Simulation summary

| crystal | symmetry | system | method | lowest optical phonon at the zone centre (negative if imaginary) [cm⁻¹] |
|---|---|---|---|---|
| Pb2MgSnSe4 | #10 | +2.25% uniaxial strain along [010] | LDA | 39.96 |